Simulation summary

r2SCAN+D3(BJ) predicts that a sheet of rhombohedral Bi2Te3 (R-3m) (2 layers) has a cleavage energy of 0.32 J/m2.

PBE+D3(BJ) predicts that a sheet of W4SeS7 (R3m) (2 layers) has a cleavage energy of 0.58 J/m2.

PBE+D3(BJ) predicts that a sheet of InSbTe3 (R3m) (1 layer) has a cleavage energy of 0.47 J/m2.

LDA predicts that a 2D sheet of TiSn2S6 (C2/m) (2 monolayers) has a cleavage energy of 0.24 J/m2.

PET-MAD-S 1.6+D3(BJ) (machine-learned potential) gives a 2D sheet of SnPtS4 (P2/m) (3 monolayers) a cleavage energy of 0.40 J/m2.

optB88-vdW gives a 2D sheet of 1T-platinum diselenide (1L) a cleavage energy of 0.42 J/m2.

PBE+D3(BJ) predicts that a 2D sheet of BiAsSeTe2 (R3m) (1L) has a cleavage energy of 0.47 J/m2.

PBE+D3(BJ) gives a 2D sheet of WMoS2Se2 (Pm) (2 monolayers) a cleavage energy of 0.60 J/m2.

rVV10 predicts that a 2D sheet of Sn2PtS3Se3 (Cm) (2 monolayers) has a cleavage energy of 0.42 J/m2.

PBE+D3(BJ) gives a 2D sheet of SbGaSe2Te (R3m) (1L) a cleavage energy of 0.47 J/m2.

r2SCAN+rVV10 gives a 2D sheet of W4S3O5 (Cm) (2 monolayers) a cleavage energy of 0.32 J/m2.

PET-OMat-S+D3(BJ) (machine-learned potential) gives a 2D sheet of ordered Sn0.75Ge0.25Se2 (P-3m1) (1L) a cleavage energy of 0.37 J/m2.

PBE+D3(BJ) gives a 2D sheet of thallium(I) oxide (Tl2O) (R-3m) (2 monolayers) a cleavage energy of 0.41 J/m2.

LDA gives a 2D sheet of PbCdTe2 (R3m) (2 monolayers) a cleavage energy of 0.24 J/m2.

PBE+D3(BJ) gives a sheet of Al2SeS (P63mc) (3 layers) a cleavage energy of 0.28 J/m2.

r2SCAN+D3(BJ) predicts that a 2D sheet of ZnPS3 (C2/m) (1L) has a cleavage energy of 0.30 J/m2.